First-principles data

Compound; Case; Method; Remark; Result
amorphous HfO2; interstitial Au; HSE06 hybrid DFT; "this method failed its lab check; a learned potential made the glass"; "site-to-site standard deviation of the ε(+3/+2) transition level relative to the valence band maximum 0.47 eV; site-to-site standard deviation of the ε(+2/+1) transition level relative to the valence band maximum 0.24 eV; site-to-site standard deviation of the ε(+1/0) transition level relative to the valence band maximum 0.31 eV; site-to-site standard deviation of the ε(0/-1) transition level relative to the valence band maximum 0.48 eV; site-to-site standard deviation of the ε(+3/+1) transition level relative to the valence band maximum 0.33 eV; site-to-site standard deviation of the ε(+1/-1) transition level relative to the valence band maximum 0.36 eV"
Hf16.67Si16.67O66.67 glass; fluorine interstitial (F_i); HSE06 hybrid DFT; "this method failed its lab check; a learned potential made the glass; the carrier often lies away from the defect"; site-to-site standard deviation of the ε(0/-1) transition level relative to the valence band maximum 0.22 eV
Al25Si12.5O62.5 glass; fluorine atom occupying an oxygen site (F_O); HSE06 hybrid DFT; "this method failed its lab check; a learned potential made the glass; HSE06 spreads holes too much in silica; the carrier often lies away from the defect"; site-to-site standard deviation of the ε(+1/0) transition level relative to the valence band maximum 0.42 eV